crystal	symmetry	theory	result
B1 InN	-	optB88-vdW	conventional cell volume (8 atoms) 106.0 Å³; volume per atom 13.25 Å³
monoclinic SnGeSe₄	P2₁/c, #14	LDA	conventional cell volume 298.8 Å³; number of formula units Z 2; volume per atom 24.90 Å³
orthorhombic Sn₂HfSiO₈	Cmm2, #35	MACE-MPA-0 (machine-learned potential)	conventional cell volume (Z = 2) 271.2 Å³
orthorhombic In₃TlAl₂Sb₆	Pmm2, #25	GGA-PBEsol	conventional cell volume 396.8 Å³; number of atoms in the cell 12